Calculated properties

* jarosite (KFe$_3$(SO$_4$)$_2$(OH)$_6$): r²SCAN+U vibrational entropy (50 K) 23 J/(mol K), vibrational entropy (100 K) 94 J/(mol K), vibrational entropy (200 K) 250 J/(mol K), vibrational entropy (298 K) 387 J/(mol K), vibrational entropy (600 K) 707 J/(mol K), vibrational entropy (1000 K) 988 J/(mol K)
* MgCoCr$_4$O$_8$ in I$\bar{4}$m2: r²SCAN+U vibrational entropy (50 K) 6 J/(mol K), vibrational entropy (100 K) 31 J/(mol K), vibrational entropy (200 K) 113 J/(mol K), vibrational entropy (298 K) 200 J/(mol K), vibrational entropy (600 K) 403 J/(mol K), vibrational entropy (1000 K) 571 J/(mol K)
* CrSe2 in R3m: r²SCAN+rVV10 vibrational entropy (50 K) 8.1 J/(mol K), vibrational entropy (100 K) 29.1 J/(mol K), vibrational entropy (200 K) 66.6 J/(mol K), vibrational entropy (298 K) 93.0 J/(mol K), vibrational entropy (600 K) 143.4 J/(mol K), vibrational entropy (1000 K) 180.9 J/(mol K)
* tellurium (Te) in R$\bar{3}$: r²SCAN+rVV10 vibrational entropy (50 K) 10.9 J/(mol K), vibrational entropy (100 K) 23.9 J/(mol K), vibrational entropy (200 K) 39.8 J/(mol K), vibrational entropy (298 K) 49.5 J/(mol K), vibrational entropy (600 K) 66.8 J/(mol K), vibrational entropy (1000 K) 79.5 J/(mol K) [experiment: Te (P3121): standard entropy 49.221 J/(mol K) (298 K)]
* diamond-cubic Ge in Fd-3m: r2SCAN vibrational entropy (50 K) 3.2 J/(mol K), vibrational entropy (100 K) 10.0 J/(mol K), vibrational entropy (200 K) 22.4 J/(mol K), vibrational entropy (298 K) 31.2 J/(mol K), vibrational entropy (600 K) 47.9 J/(mol K), vibrational entropy (1000 K) 60.5 J/(mol K) [experiment: standard entropy 31.09 J/(mol K) (cubic, 298.15 K)]
* Cs$_5$AuBr$_4$ in I4/mmm: r²SCAN+rVV10 vibrational entropy (50 K) 174 J/(mol K), vibrational entropy (100 K) 325 J/(mol K), vibrational entropy (200 K) 492 J/(mol K), vibrational entropy (298 K) 590 J/(mol K), vibrational entropy (600 K) 764 J/(mol K), vibrational entropy (1000 K) 891 J/(mol K)
* sodium amidoborane (NaBNH5) in Pbca: r²SCAN+rVV10 vibrational entropy (50 K) 9.6 J/(mol K), vibrational entropy (100 K) 30.4 J/(mol K), vibrational entropy (200 K) 68.0 J/(mol K), vibrational entropy (298 K) 98.4 J/(mol K), vibrational entropy (600 K) 172.0 J/(mol K), vibrational entropy (1000 K) 244.8 J/(mol K)
* silver plumbite (Ag2PbO2) in C2/c: r2SCAN vibrational entropy (50 K) 35.0 J/(mol K), vibrational entropy (100 K) 77.0 J/(mol K), vibrational entropy (200 K) 136.0 J/(mol K), vibrational entropy (298 K) 177.5 J/(mol K), vibrational entropy (600 K) 259.0 J/(mol K), vibrational entropy (1000 K) 321.0 J/(mol K)
* Ba$_6$TeSe$_2$S$_3$ in C2/m: r²SCAN+rVV10 vibrational entropy (50 K) 83 J/(mol K), vibrational entropy (100 K) 218 J/(mol K), vibrational entropy (200 K) 402 J/(mol K), vibrational entropy (298 K) 516 J/(mol K), vibrational entropy (600 K) 722 J/(mol K), vibrational entropy (1000 K) 875 J/(mol K)
* Nb$_2$PdSe$_2$S$_4$ in C2/m: r²SCAN+rVV10 vibrational entropy (50 K) 24.3 J/(mol K), vibrational entropy (100 K) 75.6 J/(mol K), vibrational entropy (200 K) 177.3 J/(mol K), vibrational entropy (298 K) 253.8 J/(mol K), vibrational entropy (600 K) 402.3 J/(mol K), vibrational entropy (1000 K) 514.8 J/(mol K)
* CaInF$_3$ in R3m: r2SCAN vibrational entropy (50 K) 21.5 J/(mol K), vibrational entropy (100 K) 58.0 J/(mol K), vibrational entropy (200 K) 119.5 J/(mol K), vibrational entropy (298 K) 163.0 J/(mol K), vibrational entropy (600 K) 246.0 J/(mol K), vibrational entropy (1000 K) 308.5 J/(mol K)
* ErScS$_3$ in Pnma: r2SCAN vibrational entropy (50 K) 16.0 J/(mol K), vibrational entropy (100 K) 47.5 J/(mol K), vibrational entropy (200 K) 106.5 J/(mol K), vibrational entropy (298 K) 150.0 J/(mol K), vibrational entropy (600 K) 232.5 J/(mol K), vibrational entropy (1000 K) 295.5 J/(mol K)